First-principles data

Formula, Space group, Case, Functional, Remark, Electronic heat capacity coefficient γ [mJ/(mol K²)]
NbWSe5, P2_1/m, -, PBEsol+DMFT, -, 3.052
Ru7Pt, P4/mmm, -, PBEsol+DMFT, -, 21.960
(100)-oriented ScRhAu2 surface, I4/mmm, 3.9 Å thick layer, PBEsol+DMFT, -, 4.024
Ta5Mn4Ni, P4/mmm, "biaxially strained by +3% in the (001) plane, cell otherwise fixed", PBEsol+DMFT, -, 20.22
HfTiSi, P4/nmm, +1.6% [110] uniaxial strain, PBEsol+DMFT, -, 7.149
ScCrIr6, P4/mmm, fixed TiCrIr6 cell, PBEsol+DMFT, -, 12.456
FeCo2Ge4, C2/m, +1.6% biaxial strain in the (001) plane, PBEsol+DMFT, -, 24.514
HfMoB2, Amm2, -, PBEsol+DMFT, -, 1.300
(11-20)-oriented CrNbCN surface, R3m, 6.1 Å thick layer, PBEsol+DMFT, -, 14.032
VZn3, Pm-3m, -, PBEsol+DMFT, -, 7.228
MoNi2Al, P4/mmm, "(110) surface, 3.8 Å film", PBEsol+DMFT, -, 11.484
Ti3Ag3Au, Cmcm, "Cmcm-ordered, unlike-pair fraction 56%", PBEsol+DMFT, -, 20.741
Y3Ru2In, P4/mmm, biaxially strained by +2% in the (110) plane, PBEsol+DMFT, -, 8.472
NbZn3, P-6m2, -, PBEsol+DMFT, -, 7.008
(010)-oriented TaWMo2 surface, Immm, 4.5 Å thick layer, PBEsol+DMFT, -, 10.960
MgMoAu2, P4/mmm, fixed MgMoIr2 cell, PBEsol+DMFT, -, 4.104
Ni2Se3S, C2/m, "sheet, 1 layer", PBEsol+DMFT, -, 4.998
ScCo2Ga2, I4/mmm, fixed YCo2Ga2 cell, PBEsol+DMFT, -, 8.585
Mn2MoN, R3m, -, PBEsol+DMFT, -, 24.244
Sc4RuIr3, I4/mmm, -, PBEsol+DMFT, -, 5.816
Rh4Ni3, Cm, -, PBEsol+DMFT, -, 50.799
FeAlGe, P4/nmm, "(001) surface, 5.5 Å film", PBEsol+DMFT, -, 8.445
Ti5WRu4, P4/mmm, under an applied pressure of 8 GPa, PBEsol+DMFT, -, 12.81
Co2AuCuN, P4/mmm, -, PBEsol+DMFT, not the ground state, 86.60